Computed values

r2SCAN meta-GGA run on Ca₂Sc₄As₃O₂ [I4/mmm] finished: imaginary part of the dielectric constant due to interband transitions at 0.5 eV = 11, imaginary part of the dielectric constant due to interband transitions at 0.75 eV = 16, imaginary part of the dielectric constant due to interband transitions at 1 eV = 6.8, imaginary part of the dielectric constant due to interband transitions at 1.25 eV = 9.7, imaginary part of the dielectric constant due to interband transitions at 1.5 eV = 11, imaginary part of the dielectric constant due to interband transitions at 2 eV = 3.4
r2SCAN+rVV10 run on Y₄SnGeTe₂ [I4̄m2] finished: imaginary part of the dielectric constant due to interband transitions at 3 eV = 10, imaginary part of the dielectric constant due to interband transitions at 5 eV = 8.3
r2SCAN meta-GGA run on BaLa₃Ag₄ [P4/mmm] finished: imaginary part of the dielectric constant due to interband transitions at 0.5 eV = 37, imaginary part of the dielectric constant due to interband transitions at 0.75 eV = 23, imaginary part of the dielectric constant due to interband transitions at 1 eV = 19, imaginary part of the dielectric constant due to interband transitions at 1.25 eV = 13, imaginary part of the dielectric constant due to interband transitions at 1.5 eV = 10, imaginary part of the dielectric constant due to interband transitions at 2 eV = 14
r2SCAN meta-GGA run on HfNiPd [Amm2] finished: imaginary part of the dielectric constant due to interband transitions at 3 eV = 15, imaginary part of the dielectric constant due to interband transitions at 5 eV = 12
r2SCAN+rVV10 run on Sr₂NiP [R3m] finished: imaginary part of the dielectric constant due to interband transitions at 3 eV = 3.8, imaginary part of the dielectric constant due to interband transitions at 5 eV = 4.9
r2SCAN meta-GGA run on NbVAl₂ [P4/mmm] finished: imaginary part of the dielectric constant due to interband transitions at 0.5 eV = 61, imaginary part of the dielectric constant due to interband transitions at 0.75 eV = 62, imaginary part of the dielectric constant due to interband transitions at 1 eV = 44, imaginary part of the dielectric constant due to interband transitions at 1.25 eV = 43, imaginary part of the dielectric constant due to interband transitions at 1.5 eV = 34, imaginary part of the dielectric constant due to interband transitions at 2 eV = 20
r2SCAN meta-GGA run on Sr₂RhPt₃Zn₄ [P4̄m2] finished: imaginary part of the dielectric constant due to interband transitions at 0.5 eV = 45, imaginary part of the dielectric constant due to interband transitions at 0.75 eV = 35, imaginary part of the dielectric constant due to interband transitions at 1 eV = 36, imaginary part of the dielectric constant due to interband transitions at 1.25 eV = 30, imaginary part of the dielectric constant due to interband transitions at 1.5 eV = 26, imaginary part of the dielectric constant due to interband transitions at 2 eV = 19
r2SCAN meta-GGA run on Sr₂In₇Ge [P4̄m2] finished: imaginary part of the dielectric constant due to interband transitions at 0.5 eV = 42, imaginary part of the dielectric constant due to interband transitions at 0.75 eV = 35, imaginary part of the dielectric constant due to interband transitions at 1 eV = 30, imaginary part of the dielectric constant due to interband transitions at 1.25 eV = 20, imaginary part of the dielectric constant due to interband transitions at 1.5 eV = 28, imaginary part of the dielectric constant due to interband transitions at 2 eV = 23